DFT results

compound, symmetry, functional, result
Cl2 I1 Li1, P6_3/mmc, rSCAN, conventional cell volume (Z = 2) 217.1 Å³; volume per atom 27.13 Å³
MoSi2-type FeAl2, I4/mmm, PBEsol, cell volume 75.39 Å³; number of formula units Z 2
Ir2 Mg3 Rh1 Sn3, P-62m, HSE12s+SOC, unit cell volume 158.3 Å³; number of formula units Z 1; volume per atom 17.59 Å³
Y1 Zn9 Zr2, R-3m, r2SCAN, volume of the unit cell (hexagonal axes) 594.6 Å³; number of formula units Z 3
ordered Mg0.2Hg0.8Se, R3m, PBEsol, "unit-cell volume (hexagonal axes, 30 atoms) 848.8 Å³"
Al1 Ga1 Ti6, P-6m2, r2SCAN, cell volume V 131.2 Å³; number of formula units Z 1; volume per atom 16.40 Å³
K2YRuO6, Fm-3m, PBEsol, conventional cell volume 548.7 Å³; number of atoms in the cell 40
In2 Sn9 Sr3, Immm, r2SCAN, conventional cell volume 848.7 Å³; number of atoms in the cell 28; volume per atom 30.31 Å³
Cd1 S1 Se1 Sn1, Pmm2, revPBE, volume of the unit cell 134.2 Å³; number of atoms in the cell 4
Cr1 Pd1 S2, R-3m, r2SCAN, volume of the unit cell (hexagonal axes) 209.8 Å³; number of atoms in the cell 12
Cu1 Li1 Te1, P4/nmm, HSE06, unit-cell volume 115.9 Å³; number of formula units Z 2
Cu2 Gd1 Lu1 Se4, Pc, r²SCAN+rVV10, unit cell volume (16 atoms) 329.6 Å³; volume per atom 20.60 Å³